Pd5InSe (palladium indium selenide) [P4/mmm] was studied in DFT (r2SCAN), where its unit-cell volume (7 atoms) equals 116.2 Å³ and its volume per atom equals 16.60 Å³. tetragonal BaTiO3 [P4mm] was studied in PW91, where its unit-cell volume (Z = 1) equals 66.38 Å³. NaCa2 intermetallic [P-3m1] was studied in DFT (r2SCAN), where its unit-cell volume (Z = 1) equals 127.0 Å³. Within DFT (r2SCAN), Mg3Ir2CuIn3 intermetallic [P-62m] is found to have a unit-cell volume of 159.1 Å³, a number of formula units Z of 1 and a volume per atom of 17.68 Å³.